Simulation summary

r2SCAN meta-GGA run on monoclinic Ga2S3 in Cc (remark: signs depend on the cell's orientation) finished: r33 Pockels coefficient = 4.13 pm/V, r13 Pockels coefficient = -2.74 pm/V, r51 Pockels coefficient = -1.52 pm/V, r23 Pockels coefficient = -1.18 pm/V, r42 Pockels coefficient = -1.12 pm/V, r31 Pockels coefficient = -0.80 pm/V
r²SCAN and r²SCAN+rVV10 run on Ge2Se3S in Cm (remark: signs depend on the cell's orientation) finished: r33 Pockels coefficient = -1.11 pm/V, r11 Pockels coefficient = 0.83 pm/V, r42 Pockels coefficient = 0.16 pm/V, r31 Pockels coefficient = -0.16 pm/V, r23 Pockels coefficient = 0.12 pm/V, r51 Pockels coefficient = -0.12 pm/V